Calculated properties

- Y4PoTe3 in Pm-3m: PET-MAD-S 1.6 (machine-learned potential) cell volume V 238.2 Å³, number of atoms in the cell 8